Calculated properties

| Formula | Symmetry | Method | Result |
|---|---|---|---|
| BaZrSb2 | R-3m | r2SCAN+rVV10 | mean Bader charge (Ba) 1.23 e; mean Bader charge (Zr) 1.60 e; mean Bader charge (Sb) -1.42 e |
| Hf2Mn12P7 | P-6 | DFT (r2SCAN) | mean Bader charge (Hf) 1.72 e; mean Bader charge (Mn) 0.52 e; mean Bader charge (P) -1.39 e |
| La11Mg9Ag4 | Cmmm | DFT (r2SCAN) | mean Bader charge (La) 0.84 e; mean Bader charge (Mg) -0.20 e; mean Bader charge (Ag) -1.87 e |
| Ca4Ni3CoSi8O24 | P2 | r2SCAN+U | mean Bader charge (Ca) 1.64 e; mean Bader charge (Ni) 1.40 e; mean Bader charge (Co) 1.46 e; mean Bader charge (Si) 3.32 e; mean Bader charge (O) -1.61 e |
| La3Rh2Ga3 | P-62m | DFT (r2SCAN) | mean Bader charge (La) 1.43 e; mean Bader charge (Rh) -1.27 e; mean Bader charge (Ga) -0.59 e |
| CsNaHgSe | P4/nmm | r2SCAN+rVV10 | mean Bader charge (Cs) 0.73 e; mean Bader charge (Na) 0.81 e; mean Bader charge (Hg) -0.04 e; mean Bader charge (Se) -1.50 e |
| La4Sb2AsTe | P2/m | r2SCAN+rVV10 | mean Bader charge (La) 1.60 e; mean Bader charge (Sb) -1.64 e; mean Bader charge (As) -1.75 e; mean Bader charge (Te) -1.36 e |
| CaTe | Pm-3m | r2SCAN+rVV10 | mean Bader charge (Ca) 1.47 e; mean Bader charge (Te) -1.47 e |
| Rh6Sn3B2Bi2 | P-62m | DFT (r2SCAN) | mean Bader charge (Rh) -0.50 e; mean Bader charge (Sn) 0.67 e; mean Bader charge (B) 0.11 e; mean Bader charge (Bi) 0.39 e |
| Ca3AgAu6Ge4 | Imm2 | DFT (r2SCAN) | mean Bader charge (Ca) 1.45 e; mean Bader charge (Ag) -0.01 e; mean Bader charge (Au) -0.69 e; mean Bader charge (Ge) -0.05 e |
| HoWB4 | Pbam | DFT (r2SCAN) | mean Bader charge (Ho) 1.68 e; mean Bader charge (W) 0.80 e; mean Bader charge (B) -0.62 e |
| Na2In2SnSe6 | C2/m | r2SCAN+rVV10 | mean Bader charge (Na) 0.86 e; mean Bader charge (In) 1.26 e; mean Bader charge (Sn) 1.42 e; mean Bader charge (Se) -0.94 e |